DFT results

Formula & Space group & Case & Method & Remark & Result \\
\hline
h-BN & P63/mmc & Be on B's site next to a vacancy of B & PBE0 & Be_B–v_B(-3) may not be converged; Be_B–v_B can rearrange into a lower defect & transition level above valence band (-2/-3) 4.92 eV \\
NbZr₂C₃ & Pnma & - & r2SCAN & - & volume 12.4 Å³ per atom \\
C₂₈H₁₄Cl₂N₄ & P1̄ & - & r2SCAN+D3(BJ) & without LO-TO splitting & highest zone-center phonon frequency 3205 cm⁻¹ \\
Sc2GeO5 & C2/c & (10-1) surface, ending in O over ScO, from the bulk band edges & r2SCAN & - & surface ionization energy 7.94 eV \\
Au₂Zr₃ & P4/mmm & - & r2SCAN & - & width of hyperbolic range 0.00 eV; mean interband ε2 from 800 to 2500 nm 47 \\
MgCdS2 & P-4m2 & - & r2SCAN & - & mean electron effective mass 0.24 electron masses \\
Al₄Ir₅RuMo₂ & I4/mmm & under uniaxial strain of +0.8% in the [100] direction & PBEsol & without LO-TO splitting & highest zone-center phonon frequency 386 cm⁻¹ \\
Cu₂Ir₄B₃ & Amm2 & - & r2SCAN & - & elastic constant (C44) 83.1 GPa; elastic constant (C55) 97.0 GPa; elastic constant (C66) 112 GPa \\